Computed values

crystal	symmetry	case	theory	remark	acceptor ionization energy (0/1-) [eV]	E_CBM - E(0/1-) [eV]
LaYZn2As2O2	P4mm	Cr_Zn	DFT-HSE06	-	0.69	0.88
calcium cadmium oxide Ca9CdO10	C2/m	Li_Cd	DD-RSH-CAM	further charges may be stable	1.65	4.85